DFT results

Within r2SCAN, Sr2ScAlO5 (Cmc21) is found to have an electron DOS effective mass of 1.0 mₑ, a conduction-band effective DOS at 300 K of 2.5e+19 cm⁻³, an energy separation between the two lowest conduction bands of 0.62 eV, an effective mass (holes) of 3.6 mₑ, a hole DOS mass mdh of 4.9 mₑ and a 300 K effective density of valence-band states NV of 2.7e+20 cm⁻³.

Ce2AcCuN4 (Cmcm) was studied in r2SCAN, where its electron DOS effective mass equals 9.3 mₑ, its conduction-band effective DOS at 300 K equals 7.2e+20 cm⁻³, its energy separation between the two lowest conduction bands equals 0.00 eV, its effective mass (holes) equals 2.8 mₑ, its hole DOS mass mdh equals 6.7 mₑ and its 300 K effective density of valence-band states NV equals 4.4e+20 cm⁻³.

Within r2SCAN, PbZnUO5 (C2/c) is found to have an electron DOS effective mass of 11 mₑ, a conduction-band effective DOS at 300 K of 8.6e+20 cm⁻³, an energy separation between the two lowest conduction bands of 0.00 eV, an effective mass (holes) of 4.2 mₑ, a hole DOS mass mdh of 8.8 mₑ and a 300 K effective density of valence-band states NV of 6.5e+20 cm⁻³.

C5H5BBrNO2 (P2_1/c) was studied in r2SCAN+rVV10, where its electron DOS effective mass equals 2.5 mₑ, its conduction-band effective DOS at 300 K equals 1e+20 cm⁻³, its energy separation between the two lowest conduction bands equals 0.00 eV, its effective mass (holes) equals 2.2 mₑ, its hole DOS mass mdh equals 3.0 mₑ and its 300 K effective density of valence-band states NV equals 1.3e+20 cm⁻³.